Computed values

r²SCAN run on Ni3B on 4H-SiC(000-1) finished: interface energy per unit area = 1.33 J m-2
r²SCAN+rVV10 run on triclinic C15H12Cl2N2 in P-1 finished: energy above hull (E_hull) = 295 meV/atom, E_coh = 5.05 eV/atom, density = 1.53 g cm⁻³
r²SCAN run on cubic Rb4LiCd3F12 in Im-3m finished: asymmetry parameter of the electric field gradient at Cd = 0.00
r²SCAN run on C36 MgNi2 finished: formation energy = -0.17 eV/atom [observed: formation enthalpy = -55.3 kJ/mol (MgNi2 type (C36), 298 K)]
PET-OMat-S (machine-learned potential) run on LaScAl2 in P4/mmm finished: formation energy = -0.40 eV/atom
r²SCAN run on α-SnSe in Pnma finished: hole Fröhlich mass = 0.36 m₀, Frohlich mass (electron) = 0.24 m₀
r²SCAN run on tetragonal La2Cu2O2SeS in P4mm finished: Fröhlich polaron constant α of conduction electrons = 1.61, stabilisation energy of the electron polaron = 63 meV, effective mass of the electron polaron = 0.88 m₀, hole Fröhlich coupling constant = 1.97, Eb (hole polaron) = 77 meV, hole polaron effective mass = 1.5 m₀
r²SCAN+rVV10 run on Sb2Se2S homobilayer (remark: this method failed a lab check: work of separation) finished: separation work = 0.295 J m-2